Simulation summary

Formula; Space group; Method; Remark; Result
GdBi2O4I; P4/mmm, No. 123; r2SCAN shifted to the HSE06 gap; -; "computed excess of the optical onset over the energy gap 0.51 eV; photon energy at which the direct absorption coefficient reaches 10 μm⁻¹ 3.51 eV; 589 nm absorption coefficient due to k-conserving transitions 0.00 per μm; theoretical maximum power conversion efficiency of a 0.5 μm thick solar cell from direct absorption 7.5 %"
samarium copper oxide SmCu2O4; C2/c, No. 15; r2SCAN shifted to the HSE06 gap; 4f levels left out; "computed excess of the optical onset over the energy gap 0.04 eV; photon energy at which the direct absorption coefficient reaches 10 μm⁻¹ 1.94 eV; 589 nm absorption coefficient due to k-conserving transitions 16 per μm; theoretical maximum power conversion efficiency of a 0.5 μm thick solar cell from direct absorption 21.7 %"
Ba4MgSi2N6; Fddd, No. 70; r2SCAN shifted to the HSE06 gap; -; "computed excess of the optical onset over the energy gap 0.20 eV; photon energy at which the direct absorption coefficient reaches 10 μm⁻¹ 3.32 eV; 589 nm absorption coefficient due to k-conserving transitions 0.00 per μm; theoretical maximum power conversion efficiency of a 0.5 μm thick solar cell from direct absorption 6.7 %"
V2WSe4S2; P3m1; r2SCAN+rVV10 shifted to the HSE06 gap; -; "computed excess of the optical onset over the energy gap 0.44 eV; photon energy at which the direct absorption coefficient reaches 10 μm⁻¹ 1.48 eV; 589 nm absorption coefficient due to k-conserving transitions 22 per μm; theoretical maximum power conversion efficiency of a 0.5 μm thick solar cell from direct absorption 16.9 %"
Tl3Ca2SbO6; C2/m, No. 12; r2SCAN shifted to the HSE06 gap; -; "computed excess of the optical onset over the energy gap 0.72 eV; photon energy at which the direct absorption coefficient reaches 10 μm⁻¹ 2.66 eV; 589 nm absorption coefficient due to k-conserving transitions 0.00 per μm; theoretical maximum power conversion efficiency of a 0.5 μm thick solar cell from direct absorption 9.5 %"
nickel palladium oxide NiPdO3; C2/c, No. 15; r2SCAN+U shifted to the HSE06 gap; -; "computed excess of the optical onset over the energy gap 0.11 eV; photon energy at which the direct absorption coefficient reaches 10 μm⁻¹ 2.34 eV; 589 nm absorption coefficient due to k-conserving transitions 7.8 per μm; theoretical maximum power conversion efficiency of a 0.5 μm thick solar cell from direct absorption 24.8 %"
TcSe3O4; Pm, No. 6; r2SCAN+rVV10 shifted to the HSE06 gap; -; "computed excess of the optical onset over the energy gap 0.12 eV; 589 nm absorption coefficient due to k-conserving transitions 7.1 per μm; theoretical maximum power conversion efficiency of a 0.5 μm thick solar cell from direct absorption 14.8 %"
TiI2Cl; Amm2, No. 38; r2SCAN+U+rVV10 shifted to the HSE06 gap; -; "computed excess of the optical onset over the energy gap 0.05 eV; photon energy at which the direct absorption coefficient reaches 10 μm⁻¹ 2.83 eV; 589 nm absorption coefficient due to k-conserving transitions 0.00 per μm; theoretical maximum power conversion efficiency of a 0.5 μm thick solar cell from direct absorption 15.4 %"